compound & symmetry & theory & remark & result \\
\hline
CdZnSeTe & Cc, no. 9 & GGA-PBEsol & - & unit-cell volume 445.0 Å³; number of formula units Z 4 \\
KHgN3O6 & R3, rhombohedral & BEEF-vdW & - & unit-cell volume (hexagonal axes) 527.1 Å³; number of formula units Z 3; volume per atom 15.97 Å³ \\
rubidium dibromoiodide & C2/m, no. 12 & r²SCAN & - & unit-cell volume (8 atoms) 305.6 Å³ \\
Ba$_{3}$Ir(CN)$_{3}$ & P6$_{3}$/m, no. 176 & r²SCAN & - & unit-cell volume (Z = 2) 431.0 Å³; volume per atom 21.55 Å³ \\
ScPt2In & P4/mmm & r²SCAN & - & unit-cell volume (Z = 1) 70.58 Å³; volume per atom 17.65 Å³ \\
CdSb$_{2}$S$_{4}$ & C2/m, no. 12 & r2SCAN+rVV10 & - & unit-cell volume 376.9 Å³; number of formula units Z 2 \\
PtGeS & Pca2$_{1}$, no. 29 & HSE06 & - & unit-cell volume 202.7 Å³; number of formula units Z 4 \\
manganese monosilicide & F$\bar{4}$3m, no. 216 & GGA-PBEsol & - & unit-cell volume 150.5 Å³; number of atoms in the cell 8 \\
K$_{2}$C$_{6}$ON$_{8}$ & Fddd, no. 70 & r²SCAN & - & unit-cell volume (272 atoms) 3340 Å³ \\
La$_{2}$ScInN$_{4}$ & P4/mmm, no. 123 & PET-MAD-S 1.6 (machine-learned potential) & - & unit-cell volume 124.3 Å³; number of atoms in the cell 8 \\
TaNbPd & P4/nmm, no. 129 & r²SCAN & - & unit-cell volume 101.7 Å³; number of atoms in the cell 6 \\
KTaWSi$_{4}$N$_{8}$ & Pmm2, no. 25 & r²SCAN & - & unit-cell volume 354.9 Å³; number of formula units Z 2; volume per atom 11.83 Å³ \\
Cu$_{2}$ZnSnSe$_{2}$Te$_{2}$ & Fmm2, no. 42 & MACE-MPA-0 (machine-learned potential) & - & unit-cell volume 857.0 Å³; number of formula units Z 4 \\
GeSn$_{9}$ & R3m, no. 160 & LDA & - & unit-cell volume (hexagonal axes) 955.2 Å³; number of atoms in the cell 30 \\
Cs5MnO4 & P-1 & r²SCAN & - & unit-cell volume 558.6 Å³; number of atoms in the cell 20; volume per atom 27.93 Å³ \\
RuCoAl & Cmcm, no. 63 & GGA-PBEsol & - & unit-cell volume 150.2 Å³; number of formula units Z 4; volume per atom 12.52 Å³ \\
Sn3GeSe8 & P-3m1 & rev-vdW-DF2 & - & unit-cell volume 304.9 Å³; number of formula units Z 1 \\
AlInGa2S4Se2 & P1 & GGA-PBEsol & doubtful: it relaxed to a cell whose proportions differ from the given one's by over 8% & unit-cell volume 233.1 Å³; number of formula units Z 1 \\
RbSnF$_{3}$ & P31c, no. 159 & r²SCAN & - & unit-cell volume (Z = 4) 493.0 Å³; volume per atom 24.65 Å³ \\
CoPt & P4/nmm, no. 129 & LDA & - & unit-cell volume (Z = 2) 50.27 Å³ \\
La$_{2}$AlSi & Amm2, no. 38 & BEEF-vdW & - & unit-cell volume 218.9 Å³; number of formula units Z 2; volume per atom 27.36 Å³ \\
La$_{5}$Ge$_{3}$ & P6$_{3}$/mcm, no. 193 & PET-OMat (a learned potential that was trained on PBE), at its own relaxed structure and not DFT's & - & unit-cell volume 488.3 Å³; number of formula units Z 2 \\
Sr2ScNbO6 & P4/mmm & MACE-MPA-0+D3(BJ) (machine-learned potential) & - & unit-cell volume 135.6 Å³; number of formula units Z 1 \\
ZrCo$_{3}$Ge$_{2}$Si$_{2}$ & Pm, no. 6 & HSE06 & - & unit-cell volume (8 atoms) 108.6 Å³ \\